| crystal | symmetry | theory | result |
|---|---|---|---|
| AlGa3Ti6 | P21/m, #11 | r²SCAN | mean Bader basin volume (Ti) 13.0 Å³; mean Bader basin volume (Ga) 20.9 Å³; mean Bader basin volume (Al) 20.1 Å³ |
| Ca2Ga3Zn2 | C2/m, #12 | r²SCAN | mean Bader basin volume (Ca) 14.8 Å³; mean Bader basin volume (Zn) 21.5 Å³; mean Bader basin volume (Ga) 22.8 Å³ |
| C8H7N5O2 | P-1, #2 | r²SCAN+rVV10 | mean Bader basin volume (C) 9.6 Å³; mean Bader basin volume (H) 6.1 Å³; mean Bader basin volume (O) 16.6 Å³; mean Bader basin volume (N) 11.6 Å³ |
| Y4Au3Ge | Pmm2 | r²SCAN | mean Bader basin volume (Y) 16.2 Å³; mean Bader basin volume (Au) 32.0 Å³; mean Bader basin volume (Ge) 29.8 Å³ |
| Ga2HfN2V3 | P3m1, #156 | r²SCAN | mean Bader basin volume (Hf) 13.3 Å³; mean Bader basin volume (V) 9.8 Å³; mean Bader basin volume (Ga) 18.9 Å³; mean Bader basin volume (N) 10.3 Å³ |
| Sb3ScY2 | C2/m, #12 | r²SCAN+rVV10 | mean Bader basin volume (Y) 16.7 Å³; mean Bader basin volume (Sc) 12.6 Å³; mean Bader basin volume (Sb) 40.9 Å³ |
| AgAl2BrTe3 | Cm, #8 | r²SCAN+rVV10 | mean Bader basin volume (Ag) 25.5 Å³; mean Bader basin volume (Al) 8.1 Å³; mean Bader basin volume (Te) 47.0 Å³; mean Bader basin volume (Br) 41.4 Å³ |
| GaMnZn | Cmcm, #63 | r²SCAN | mean Bader basin volume (Mn) 12.9 Å³; mean Bader basin volume (Zn) 14.3 Å³; mean Bader basin volume (Ga) 16.3 Å³ |